Computed values

crystal; space group; method; result
CoCr(BO3)2; R-3, #148; r²SCAN+U; "average Bader charge of Co 1.63 e; average Bader charge of Cr 1.95 e; average Bader charge of B 2.43 e; average Bader charge of O -1.41 e"
Zr10CoBi6; P-31m; r2SCAN; "average Bader charge of Zr 1.09 e; average Bader charge of Co -1.99 e; average Bader charge of Bi -1.49 e"
ScNbB4; Immm, #71; r2SCAN; "average Bader charge of Sc 1.55 e; average Bader charge of Nb 1.40 e; average Bader charge of B -0.74 e"
RhCu; P4/nmm, #129; r2SCAN; "average Bader charge of Rh -0.09 e; average Bader charge of Cu 0.09 e"
Sc2ZrSnC; P4/mmm, #123; r2SCAN; "average Bader charge of Sc 1.50 e; average Bader charge of Zr 1.38 e; average Bader charge of Sn -2.03 e; average Bader charge of C -2.35 e"
CaIrGaAl; Cmc2_1, #36; r2SCAN; "average Bader charge of Ca 1.39 e; average Bader charge of Ir -2.84 e; average Bader charge of Ga -0.02 e; average Bader charge of Al 1.47 e"
V2GaSn2; Cmce, #64; r2SCAN; "average Bader charge of V 0.61 e; average Bader charge of Ga -0.41 e; average Bader charge of Sn -0.41 e"
Ba2SrUO6; R-3, #148; r2SCAN; "average Bader charge of Ba 1.58 e; average Bader charge of Sr 1.60 e; average Bader charge of U 2.93 e; average Bader charge of O -1.28 e"
CsBrF6; R-3, #148; r2SCAN; "average Bader charge of Cs 0.96 e; average Bader charge of Br 2.42 e; average Bader charge of F -0.56 e"
Rb3NaIrO4; C2/c, #15; r2SCAN; "average Bader charge of Rb 0.83 e; average Bader charge of Na 0.86 e; average Bader charge of Ir 1.31 e; average Bader charge of O -1.17 e"
La3MnGaS7; P63; r2SCAN; "average Bader charge of La 1.96 e; average Bader charge of Mn 1.21 e; average Bader charge of Ga 1.31 e; average Bader charge of S -1.20 e"
C28H28O2P2; P-1; r²SCAN+rVV10; "average Bader charge of C -0.18 e; average Bader charge of H 0.06 e; average Bader charge of P 3.20 e; average Bader charge of O -1.52 e"